Calculated properties

ErAuAl (space group Pnma)
functional: r2SCAN
elastic stiffness C11: 172 GPa
elastic stiffness C12: 68.3 GPa
elastic stiffness C13: 70.2 GPa
elastic stiffness C22: 178 GPa
elastic stiffness C23: 87.0 GPa
elastic stiffness C33: 166 GPa